| formula | symmetry | case | method | result | measured |
|---|---|---|---|---|---|
| monoclinic FrInS2O8 | C2/m, #12 | - | DFT-HSE06 | calculated Eg (direct) 6.04 eV; calculated fundamental gap including spin–orbit effects 5.95 eV; calculated smallest same-k valence-to-conduction gap with SOC 6.04 eV | - |
| monoclinic IrSc4Cl4 | C2/c, #15 | - | DFT-r2SCAN | electronic density of states at the Fermi level N(EF) 0.41 per eV per atom | - |
| Ag(111) on IrO2(101) (rutile structure) | - | - | r2SCAN+rVV10 | reversible work per unit area to separate the interface into two free surfaces 1.51 J/m²; work of adhesion Wad (at most 2γ_metal) 1.51 J/m²; contact angle θ 77 degrees; metal–substrate distance 1.85 Å | - |
| orthorhombic ordered ScAs0.25P0.75 | Cmmm, #65 | - | DFT-r2SCAN | imaginary part of the interband dielectric function at 3 eV 11; imaginary part of the interband dielectric function at 5 eV 11 | - |
| tetragonal LiGeBO4 | I-4, #82 | - | DFT-r2SCAN | frequency of the strongest Raman-active phonon 532 cm^-1; area percentage of the strongest Raman peak 55; scattering efficiency of the strongest Raman line 130 ×10⁻⁹ per cm per sr; combined scattering efficiency of all Raman-active modes 240 ×10⁻⁹ per cm per sr; average electronic dielectric constant 2.87 | - |
| rhombohedral In3AsSe3 | R3m, #160 | V_Se⁰ center | r2SCANh | total magnetic moment difference (cell with one vacancy minus perfect cell) 0.00 Bohr magnetons | - |
| SiSe2 | Ibam | - | r2SCAN+rVV10 | calculated band gap 2.3 eV | SiSe2 (phase not stated): band gap = 2.4 eV |
| Z-phase TaCrN | P4/nmm, #129 | - | DFT-r2SCAN | V/N 11 A^3/atom | - |